DFT results

compound	symmetry	method	magnetisation with spins free to turn [T]	net moment per magnetic atom with spins free to turn [μB]
rhombohedral CaCu3SnTc3O12	R-3, #148	r2SCAN+U	0.10	0.31